Computed values

Q: What does GGA-PBEsol give for Ba3As2P4N8O6 [P-1] (-1.2% uniaxial strain along [001])?
A: The lowest optical phonon at the zone centre (negative if imaginary) is 51.20 cm⁻¹, the mean electronic relative permittivity is 4.043 and the long-wavelength refractive index (mean over directions) is 2.011.

Q: What does r2SCAN+rVV10 give for SnIn₂F₄ [I4/mmm] (cell parameters taken from In₂PbF₄)?
A: The lowest optical phonon at the zone centre (negative if imaginary) is -72.53 cm⁻¹.

Q: What does GGA-PBEsol give for K2Tl3InBr6 [C2] (+1.5% biaxial strain in the (001) plane)?
A: The lowest optical phonon at the zone centre (negative if imaginary) is 24.77 cm⁻¹, the mean electronic relative permittivity is 4.398 and the long-wavelength refractive index (mean over directions) is 2.097.

Q: What does LDA give for MoNiAl2 [Fm-3m] (+3% biaxial strain in the (001) plane)?
A: The lowest optical phonon at the zone centre (negative if imaginary) is 162.2 cm⁻¹.